Simulation summary

r2SCAN+SOC predicts that Y2Ru3Ga [R-3m] has an orbital moment of Y for c-axis magnetisation of -0.003 μ_B.
r2SCAN+SOC gives CrNi2Rh5 [I4/mmm] an orbital moment of Cr for c-axis magnetisation of 0.010 μ_B, an orbital moment of Ni for c-axis magnetisation of 0.071 μ_B and an orbital moment of Ni for a-axis magnetisation of 0.053 μ_B.
r2SCAN+SOC gives Co3 Ir1 Sc2 [R-3m] an orbital moment of Co for c-axis magnetisation of 0.098 μ_B and an orbital moment of Co for a-axis magnetisation of 0.086 μ_B.
r2SCAN+SOC gives Ag1 Al5 Fe4 [P4/mmm] an orbital moment of Ag for c-axis magnetisation of 0.003 μ_B and an orbital moment of Ag for a-axis magnetisation of 0.005 μ_B.
r2SCAN+SOC gives Co2 Ga1 Zn1 [I4/mmm] an orbital moment of Co for c-axis magnetisation of 0.079 μ_B and an orbital moment of Co for a-axis magnetisation of 0.051 μ_B.
r2SCAN+SOC gives C1 Cu1 Fe1 La1 [P4/nmm] a Fe orbital moment for magnetization along [110] of 0.032 μ_B.
r2SCAN+SOC gives In3 Mn1 Pd4 [P4/mmm] an orbital moment of Mn for c-axis magnetisation of 0.007 μ_B, an orbital moment of Pd for c-axis magnetisation of 0.004 μ_B, an orbital moment of Mn for a-axis magnetisation of 0.006 μ_B and an orbital moment of Pd for a-axis magnetisation of 0.004 μ_B.
r2SCAN+SOC gives Mn2 Rh1 [Cmcm] an orbital moment of Rh for c-axis magnetisation of 0.009 μ_B and a m_orb(Rh) for M ∥ b of -0.005 μ_B.
r2SCAN+SOC gives Co1 Pd1 Zn1 Zr1 [F-43m] an orbital moment of Co for c-axis magnetisation of 0.053 μ_B, an orbital moment of Pd for c-axis magnetisation of 0.012 μ_B, an orbital moment of Co for a-axis magnetisation of 0.054 μ_B and an orbital moment of Pd for a-axis magnetisation of 0.003 μ_B.
r2SCAN+SOC gives As1 Ca1 Co2 N1 [Cmcm] an orbital moment of Co for c-axis magnetisation of 0.063 μ_B.
r2SCAN+SOC gives Ni1 Pd1 Rh4 [P4/mmm] an orbital moment of Ni for c-axis magnetisation of 0.074 μ_B and a Ni orbital moment for magnetization along [110] of 0.056 μ_B.
r2SCAN+SOC predicts that Cu1 In1 Mn4 Se8 [F-43m] has an orbital moment of Cu for a-axis magnetisation of 0.011 μ_B and an orbital moment of Mn for a-axis magnetisation of 0.015 μ_B.
r2SCAN+SOC gives FeNi [P-6m2] an orbital moment of Ni for c-axis magnetisation of 0.046 μ_B and an orbital moment of Ni for a-axis magnetisation of 0.048 μ_B.
r2SCAN+SOC gives Al1 Fe2 Y2 [Immm] an orbital moment of Y for a-axis magnetisation of -0.001 μ_B.
r2SCAN+SOC predicts that Fe1 Ga1 N1 Ni2 [P4/mmm] has an orbital moment of Ni for c-axis magnetisation of 0.010 μ_B, an orbital moment of N for c-axis magnetisation of 0.000 μ_B, an orbital moment of Ni for a-axis magnetisation of 0.010 μ_B and an orbital moment of N for a-axis magnetisation of 0.003 μ_B.
r2SCAN+SOC predicts that Fe2TiIn [P4/mmm] has an orbital moment of Fe for c-axis magnetisation of 0.084 μ_B.
r2SCAN+SOC predicts that Ni1 Pd2 Rh1 [P4/mmm] has an orbital moment of Ni for c-axis magnetisation of 0.087 μ_B and an orbital moment of Ni for a-axis magnetisation of 0.071 μ_B.
r2SCAN+SOC predicts that SrLaY2Co [P4/mmm] has an orbital moment of Co for c-axis magnetisation of 0.042 μ_B.
r2SCAN+SOC predicts that Al1 Co2 Fe2 Ga1 V2 [P-4m2] has an orbital moment of Co for c-axis magnetisation of 0.041 μ_B and a Co orbital moment for magnetization along [1 −1 0] of 0.041 μ_B.
r2SCAN+SOC gives Co2 Fe1 Mn1 P2 [Pmc21] a m_orb(Fe) for M ∥ b of 0.005 μ_B.
r2SCAN+SOC predicts that Al20 Cr2 Y1 [Fd-3m] has an orbital moment of Cr for a-axis magnetisation of -0.007 μ_B.
r2SCAN+SOC gives Co2 Ga1 Mn1 [P4/mmm] an orbital moment of Co for a-axis magnetisation of 0.019 μ_B.
r2SCAN+SOC gives Fe4 Pd1 V1 [F-43m] an orbital moment of V for a-axis magnetisation of -0.031 μ_B, an orbital moment of Fe for a-axis magnetisation of 0.041 μ_B and an orbital moment of Pd for a-axis magnetisation of 0.037 μ_B.
r2SCAN+SOC gives Co1 Rh1 Y2 [P4/mmm] an orbital moment of Co for c-axis magnetisation of 0.051 μ_B and an orbital moment of Co for a-axis magnetisation of 0.053 μ_B.